First-principles data

Task: estimate the r²SCAN result for Hg6S4SeTe (#8).
Answer: unit cell volume 673.3 Å³, number of atoms in the cell 24 and volume per atom 28.05 Å³

Q: What does PBEsol give for Y3Pt2Hg3 (#189)?
A: The unit cell volume (8 atoms) is 177.2 Å³.

Task: estimate the SevenNet-l3i5 (machine-learned potential) result for HfAl2Si (#139).
Answer: unit cell volume 134.0 Å³, number of formula units Z 2 and volume per atom 16.75 Å³

Q: What does r²SCAN give for CdHgZn3Te5 (#160)?
A: The unit cell volume (hexagonal axes) is 936.0 Å³, the number of formula units Z is 3 and the volume per atom is 31.20 Å³.

Task: estimate the PBEsol result for HfVGe (#139).
Answer: unit cell volume 193.1 Å³ and number of atoms in the cell 12

Task: estimate the r²SCAN result for α-GaAsO4.
Answer: unit cell volume (18 atoms) 247.5 Å³ and volume per atom 13.75 Å³

Task: estimate the PBE result for In5AlP6 (#6).
Answer: unit cell volume (12 atoms) 304.8 Å³ and volume per atom 25.40 Å³

Task: estimate the r2SCAN+U result for Ba10HgPtV6O24 (#143).
Answer: unit cell volume (Z = 1) 764.4 Å³

Task: estimate the r²SCAN result for AgMgGe22O47 (#6).
Answer: unit cell volume (Z = 1) 680.9 Å³

Task: estimate the r²SCAN result for Sr2Au7Ge (#115).
Answer: unit cell volume (10 atoms) 224.4 Å³

Task: estimate the PBEsol result for Sn5Ge2Pb3 (#160).
Answer: unit cell volume (hexagonal axes) 1029 Å³ and number of formula units Z 3

Q: What does PBEsol give for Fe2PtNi (#99)?
A: The unit cell volume is 146.1 Å³ and the number of atoms in the cell is 12.

Task: estimate the PBEsol result for TiMo2 (#164).
Answer: unit cell volume 45.98 Å³, number of formula units Z 1 and volume per atom 15.33 Å³

Q: What does rVV10 give for TaO2 (#42)?
A: The unit cell volume (Z = 4) is 154.1 Å³.

Q: What does r²SCAN give for Nb2Mn3Au (#194)?
A: The unit cell volume (12 atoms) is 168.2 Å³.

Q: What does PBE give for TbNdNi2Cd8 (#65)?
A: The unit cell volume is 1041 Å³ and the number of atoms in the cell is 48.